Calculated properties

[r2SCAN+rVV10] tetragonal Ga4InCuTe8 (P-42m), T = 300 K: phonon frequency at which cumulative κ_lat reaches 50% of the total = 32 cm^-1, phonon frequency at which cumulative κ_lat reaches 90% of the total = 65 cm^-1
[r²SCAN] tetragonal V2Mg2SrO8 (I4_1cd), T = 300 K: phonon frequency at which cumulative κ_lat reaches 50% of the total = 54 cm^-1, phonon frequency at which cumulative κ_lat reaches 90% of the total = 298 cm^-1
[r²SCAN] type-I clathrate Si (Pm-3n), T = 300 K: phonon frequency at which cumulative κ_lat reaches 50% of the total = 69 cm^-1, phonon frequency at which cumulative κ_lat reaches 90% of the total = 124 cm^-1
[r2SCAN+U] hexagonal CrMn3O8 (P6_3mc), T = 300 K: phonon frequency at which cumulative κ_lat reaches 50% of the total = 88 cm^-1, phonon frequency at which cumulative κ_lat reaches 90% of the total = 176 cm^-1
[r²SCAN] tetragonal ZnNd2BaS5 (I4/mcm), T = 300 K: phonon frequency at which cumulative κ_lat reaches 50% of the total = 40 cm^-1, phonon frequency at which cumulative κ_lat reaches 90% of the total = 127 cm^-1
[r²SCAN] orthorhombic CrZnN2 (Pna2_1), T = 300 K: phonon frequency at which cumulative κ_lat reaches 50% of the total = 66 cm^-1, phonon frequency at which cumulative κ_lat reaches 90% of the total = 114 cm^-1
[r²SCAN] tetragonal Ag2BaO4 (I4_1/a), T = 600 K: phonon frequency at which cumulative κ_lat reaches 50% of the total = 48 cm^-1, phonon frequency at which cumulative κ_lat reaches 90% of the total = 117 cm^-1
[r2SCAN+rVV10] RbEuI3 (Cmcm), at 300 K: phonon frequency at which cumulative κ_lat reaches 50% of the total = 27 cm^-1, phonon frequency at which cumulative κ_lat reaches 90% of the total = 98 cm^-1